| crystal | space group | functional | result |
|---|---|---|---|
| strontium hafnium zirconium oxide Sr2HfZrO6 | I4/m | SevenNet-0 (machine-learned potential) | unit cell volume 283.0 Å³; number of formula units Z 2 |
| Ti-Cu-Al compound Ti2Cu3Al | P6_3/mmc | EAM (force field) | unit cell volume (12 atoms) 172.6 Å³; volume per atom 14.38 Å³ |
| Co4Ni | R-3m | r2SCAN | unit cell volume (hexagonal axes, 15 atoms) 159.9 Å³; volume per atom 10.66 Å³ |
| HfCuGeSi | P4/nmm | SevenNet-0 (machine-learned potential) | unit cell volume 126.2 Å³; number of atoms in the cell 8; volume per atom 15.77 Å³ |
| tungsten molybdenum sulfide WMo2S6 | Cm | PBE+D3(BJ) | unit cell volume 310.3 Å³; number of formula units Z 2 |
| CaSiN2 | Pbca | r2SCAN | unit cell volume 767.4 Å³; number of atoms in the cell 64 |
| tetragonal CaTiO3 perovskite | - | CHGNet 0.3.0 (machine-learned potential) | unit cell volume (Z = 4) 230.3 Å³ |
| PbAu2SiS4 | I222 | r2SCAN | unit cell volume 386.3 Å³; number of formula units Z 2 |